DFT results

AlNbB$_{3}$ (space group Cmcm, orthorhombic) by DFT (r2SCAN) => unit cell volume (20 atoms) 190.4 Å³